First-principles data

DFT (r2SCAN) run on Bi2PdMn2 (P63mc) finished: cell volume V (Z = 2) = 229.2 Å³